First-principles data

| crystal | symmetry | functional | volume [Å³ per atom] |
|---|---|---|---|
| CaBa₃GeN₄ | P2₁2₁2₁ | r²SCAN | 20.7 |
| Sn₆Ru₄Gd | I4̄2m | r²SCAN | 21.1 |
| HTeSe₂ | C2/m | r2SCAN+rVV10 | 24.3 |
| InIrCa₂N | P4/mmm | r²SCAN | 19.9 |